HSE06 gives 6H-BaO3Tc a mean altermagnetic spin-splitting energy calculated with the HSE06 hybrid functional of 0.019 eV.